DFT results

cubic Cu<sub>3</sub>AsS<sub>4</sub> [No. 215], dilute Mn dopant
functional: r2SCAN meta-GGA
remark: it replaces As
heat of solution at saturation: -0.05 eV
change of volume: -2.5 Å³ per solute atom
solute moment: 3.7 μB